At the r2SCAN with spin–orbit coupling level, hole-type charge carriers in ZnAlPSe (R3m) shows a maximum power factor divided by relaxation time at 300 K of 13 ×10¹⁰ W/(m K² s), a maximum power factor divided by relaxation time at 600 K of 42 ×10¹⁰ W/(m K² s) and a maximum power factor divided by relaxation time at 900 K of 77 ×10¹⁰ W/(m K² s).
At the r2SCAN meta-GGA level, bcc vanadium metal shows a Poisson's ratio (Voigt–Reuss–Hill average) of 0.427, a polycrystalline longitudinal sound velocity of 6.074 km s⁻¹, a vt (polycrystal) of 2.173 km s⁻¹ and a Debye temperature derived from elastic moduli of 310.2 K. Measurements on V (Im-3m) find a Poisson's ratio of 0.365 (isotropic mean value), a longitudinal speed of sound of 6023 m/s, or 6.023 km/s (293 K), a transverse speed of sound of 2805 m/s, or 2.805 km/s (bcc, polycrystal) and a Debye temperature of 383 K (A2).
At the r2SCAN meta-GGA level, Sr3PdSn3 (C2/m) shows a Drude plasma frequency of 2.63 eV, a √⟨v_F²⟩ of 4.91 ×10⁵ m/s, a ρ0 × λ of 36.3 ×10⁻¹⁶ Ω m², a minimum unscreened plasma frequency of 1.98 eV, a ħω_p (max) of 3.47 eV and a ρλ along the most favorable axis of 22.1 ×10⁻¹⁶ Ω m².
According to GW (G0W0@PBE), Rb2CuBr7 (I4/mmm) has a calculated E_gap of 1.78 eV.
At the r2SCAN+rVV10 with HSE06 band edges level, tin incorporated on the indium sublattice in InBr3 (indium tribromide) (R-3) shows a donor level (0/1+) above Ev of 2.14 eV, a donor ionization energy (0/1+) of 1.67 eV, an acceptor ionization energy (1-/0) of 2.46 eV and an acceptor level (1-/0) below Ec of 1.34 eV.
According to DFT (PBEsol), YCuP (P-62m) has a softest optical mode frequency at q = 0 (negative if unstable) of -76.93 cm⁻¹.
According to r2SCAN meta-GGA, ordered Hf0.5Zr0.5NbSi (I4mm) has a DOS at EF with SOC of 0.46 per eV per atom and an atomisation energy per atom including spin-orbit effects of 6.37 eV/atom.
According to r2SCAN with spin–orbit coupling, Li2CrCl4 (C2/m) has a mL(Cr) with the spin axis along [−0.53 0 1] of -0.027 μ_B.
According to r2SCAN+rVV10, Rb4LaCe3S8 (R-3m) (at 300 K) has a lattice thermal conductivity κL of an individual 100 nm crystallite along the a axis of 3.0 W/m-K, a single-grain lattice thermal conductivity κl (b axis, 100 nm grain) of 3.0 W/m-K and a phonon thermal conductivity in the c direction inside one 100 nm grain of 1.6 W/m-K.
At the BEEF-vdW level, 4H-NbSe2 (P-6m2) shows a density of states within about 0.4 eV of the Fermi energy of 0.742 states/eV per atom.
At the r2SCAN meta-GGA level, C54 TiGe2 (Fddd) shows an average imaginary part of the interband relative permittivity (800–2500 nm) of 33.
At the r2SCAN meta-GGA level, SrGa2P2 (R-3m) shows a heat of formation of -0.79 eV/atom.